Computed values

With PBEsol, we obtain for Ag2ZnSnSTe3 [Cm] a volume of the conventional unit cell (Z = 2) of 458.9 Å³. Calculations on Ag$_2$BeGeSe$_4$ [I$\bar{4}$, no. 82] with r²SCAN+rVV10 yield a conventional cell volume (Z = 2) of 362.2 Å³ and a volume per atom of 22.64 Å³.